According to r2SCAN+DMFT at 600 K with a fixed double counting, paramagnetic, 1T-chromium disulfide (double counting: fixed, bands: r2scan, kelvin: 600) has a charge gap of the paramagnetic DMFT solution of 0.0 eV, a DMFT persistent local moment of 2.29 μ_B and a DMFT instantaneous local magnetic moment of 2.79 μ_B. According to PBEsol+DMFT at 600 K with a fixed double counting, paramagnetic, Ti5Mn3C (P4/mmm) (double counting: fixed, bands: pbesol, kelvin: 600) has a charge gap of the paramagnetic DMFT solution of 0.0 eV, an effective mass enhancement from dynamical mean-field theory of 1.30, a linear specific-heat coefficient γ (DMFT, per f.u.) of 21.0 mJ/(mol K²), a maximum single-axis long-lived local moment of the paramagnetic phase from DMFT of 0.45 μ_B and a largest equal-time local moment along one axis in DMFT of 1.94 μ_B. According to PBEsol+DMFT at 600 K with a fixed double counting, paramagnetic, CrTiN (P4/nmm) (double counting: fixed, bands: pbesol, kelvin: 600) has a charge gap of the paramagnetic DMFT solution of 0.0 eV, an effective mass enhancement from dynamical mean-field theory of 1.34, a linear specific-heat coefficient γ (DMFT, per f.u.) of 7.9 mJ/(mol K²), a maximum single-axis long-lived local moment of the paramagnetic phase from DMFT of 0.35 μ_B and a largest equal-time local moment along one axis in DMFT of 2.03 μ_B. According to r2SCAN+DMFT at 600 K with J = 0 eV, paramagnetic, Hf2TiN3 (I4/mmm) (j: 0.0, double counting: following, bands: r2scan, kelvin: 600) has a charge gap of the paramagnetic DMFT solution of 0.0 eV, an effective mass enhancement from dynamical mean-field theory of 1.15, a linear specific-heat coefficient γ (DMFT, per f.u.) of 5.3 mJ/(mol K²), a maximum single-axis long-lived local moment of the paramagnetic phase from DMFT of 0.10 μ_B and a largest equal-time local moment along one axis in DMFT of 1.353 μ_B.